Computed values

LuNZr2 (P3m1) by r2SCAN+rVV10 → cell volume V 75.24 Å³, number of atoms in the cell 4
Cd2S4Sn (I-4) by PBEsol → cell volume V 346.6 Å³, number of formula units Z 2, volume per atom 24.76 Å³
Ni6VW (Pmm2) by r2SCAN → unit cell volume 89.76 Å³, number of atoms in the cell 8
Li5SbO4 (C2/m) by r2SCAN → unit cell volume 219.9 Å³, number of formula units Z 2
SrNiGe3 (Fmm2) by r2SCAN → conventional cell volume (20 atoms) 379.7 Å³, volume per atom 18.99 Å³
AlBGaInP4 (Pm) by HSE06 → unit cell volume (8 atoms) 154.2 Å³
K2NbO6Ta (P4/mmm) by LDA → unit-cell volume 124.2 Å³, number of formula units Z 1
AsPSn2 (P4/mmm) by PBEsol → cell volume V (4 atoms) 88.66 Å³, volume per atom 22.17 Å³
Cs4HfSnI12 (R-3m) by PBE → unit-cell volume (hexagonal axes, Z = 3) 2608 Å³
MgZnHg2Te4 (I-42m) by HSE06 → volume of the unit cell 532.1 Å³, number of atoms in the cell 16, volume per atom 33.26 Å³
I6Li2PbSn (P4/m) by PBE → unit cell volume (10 atoms) 448.3 Å³, volume per atom 44.83 Å³
Ba3O9Y4 (R3) by r2SCAN → unit cell volume (hexagonal axes) 818.7 Å³, number of formula units Z 3, volume per atom 17.06 Å³
Co2ScSn (Fm-3m) by PBEsol → volume of the conventional unit cell 228.9 Å³, number of atoms in the cell 16
BaRa3F8 (Pm-3m) by HSE06 → volume of the conventional unit cell 256.3 Å³, number of formula units Z 1
body-centered tetragonal Sn (I4/mmm) by PET-OMat-S (machine-learned potential) → volume of the conventional unit cell 55.74 Å³, number of atoms in the cell 2, volume per atom 27.87 Å³
CuPt-ordered AsIn2P by PBE → cell volume (hexagonal axes) 338.4 Å³, number of formula units Z 3, volume per atom 28.20 Å³
lonsdaleite (C) (P6_3/mmc) by rSCAN → conventional cell volume (4 atoms) 22.52 Å³
Ca3SbN (Pm-3m) by r2SCAN+rVV10 → cell volume V 112.6 Å³, number of formula units Z 1
L11 CoPt (R-3m) by MACE-MPA-0 (machine-learned potential) → conventional cell volume (hexagonal axes) 82.25 Å³, number of atoms in the cell 6
Nb2AlC MAX phase (P63/mmc) by PBE → volume of the conventional unit cell (Z = 2) 117.3 Å³, volume per atom 14.67 Å³
As8Mo2NbTa (Pm) by r2SCAN → conventional cell volume 210.7 Å³, number of formula units Z 1, volume per atom 17.56 Å³
Al2CoTi2 (R3m) by PBEsol → unit-cell volume (hexagonal axes, Z = 3) 222.9 Å³
CuLi7 (Cmmm) by r2SCAN → cell volume 291.7 Å³, number of formula units Z 2, volume per atom 18.23 Å³
Ag5Al5Eu2 (Pmmm) by PBE+U → cell volume (Z = 1) 246.2 Å³